DFT results

Calculations on Ca diffusion via vacancies in Ca2Ge7O16 [P-4b2] (ion charge: 2, path: the easiest that leads in all three directions) with r2SCAN on a learned potential's paths yield a migration barrier in all three directions of 2.46 eV.